{"compound": "CdZnAsBr7", "space_group": "P63mc", "method": "r²SCAN+D4", "computed energy band gap [eV]": 1.2}
{"compound": "GaZnNd", "space_group": "P6_3mc, no. 186", "system": "(0001) face", "method": "RPBE", "remark": "on the Nd side of (0001), nearest to Ga and Nd", "activation barrier Ea for N2(ads) dissociation calculated with the RPBE functional [eV]": 1.16, "N2 dissociation TS energy (RPBE) [eV]": -0.57, "E_ads(dissociated N2, adjacent fragments, RPBE) [eV]": -3.03}
{"compound": "Bi2PbS4", "space_group": "Imma, no. 74", "method": "r²SCAN+rVV10", "hole effective mass in the heaviest direction [m_0]": 0.16, "splitting between the top two valence bands at the VBM [eV]": 0.09, "minimum CB to CB+1 separation ΔE_min around the CBM [eV]": 0.16, "minimum splitting between the top two valence bands near the VBM [eV]": 0.08, "maximum electron or hole effective mass over all directions [m_0]": 0.45}
{"compound": "BiB5O9", "space_group": "P1, no. 1", "method": "r²SCAN", "average potential for lithium uptake down to 1.5 V [V]": 2.32, "gravimetric Li capacity (1.5 V lower cut-off) [mAh/g]": 293, "volumetric change when discharged against lithium to a 1.5 V cut-off [%]": -22}
{"compound": "U5CAs2S2", "space_group": "C2/m", "method": "r²SCAN", "net magnetization [μ_B/atom]": 0.0}
{"compound": "copper aluminum diselenide (CuAlSe2)", "space_group": "R-3m, no. 166", "method": "r²SCAN", "elastic constant C33 [GPa]": 253.9, "elastic constant C44 [GPa]": 4.26, "Poisson's ratio (Hill)": 0.367}
{"compound": "niobium oxide dichloride (NbOCl2)", "space_group": "C2/m, no. 12", "method": "GGA-PBE", "formation energy per atom [eV per atom]": -1.9, "observed": "NbOCl2 (C2): formation enthalpy = -774 kJ/mol (298 K)"}
{"compound": "WIr2Cu", "space_group": "P4/mmm", "method": "PET-MAD-S 1.6 (machine-learned potential)", "elastic constant C44 [GPa]": 169.5, "Poisson's ratio (Hill)": 0.293, "longitudinal sound velocity vl (polycrystalline) [km/s]": 4.613, "polycrystalline transverse sound velocity [km/s]": 2.498, "ΘD (elastic) [K]": 344.0}
{"compound": "Be2Ir3Gd", "space_group": "P6/mmm, no. 191", "method": "r²SCAN", "crystal density [g/cm3]": 14.33, "cohesive energy [eV per atom]": 6.20, "electronic DOS g(EF) [per eV per atom]": 0.51}
{"compound": "B2 ZnY", "system": "+3% strain applied along the [001] axis", "method": "GGA-PBE", "computed energy band gap [eV]": 0.0, "observed": "unstrained ZnY (Pm-3m): band gap = 0 eV (a metal, no gap)"}
{"compound": "IBrCl", "space_group": "P-1, no. 2", "method": "r²SCAN", "electric field gradient Vzz at the Cl site [10²¹ V/m²]": 35.67, "asymmetry parameter of the electric field gradient at the chlorine site": 0.07, "ν_NQR(³⁵Cl) [MHz]": 35.26, "³⁵Cl NQCC [MHz]": 70.46}
{"compound": "ThBeO3", "space_group": "Pm-3m, no. 221", "method": "r²SCAN", "crystal density [g/cm3]": 9.94, "energy relative to competing phases [meV/atom]": 395, "cohesive energy [eV per atom]": 6.96}
{"compound": "MnRb3Br5", "space_group": "I4/mcm, no. 140", "method": "r²SCAN+U+rVV10", "crystal density [g/cm3]": 3.81, "energy relative to competing phases [meV/atom]": 12}
{"compound": "Mg5PbBi2", "space_group": "R3m", "method": "r²SCAN", "formation energy per atom [eV per atom]": -0.2}
{"compound": "HgSc2C", "space_group": "R-3m, no. 166", "method": "GGA-PBEsol", "crystal density [g/cm3]": 7.19, "electronic DOS g(EF) [per eV per atom]": 1.04}
{"compound": "rock-salt calcium selenide", "space_group": "Fm-3m, no. 225", "system": "4 GPa", "method": "LDA", "elastic constant C44 [GPa]": 28.71, "Poisson's ratio (Hill)": 0.256, "longitudinal sound velocity vl (polycrystalline) [km/s]": 5.503, "polycrystalline transverse sound velocity [km/s]": 3.151, "ΘD (elastic) [K]": 366.7}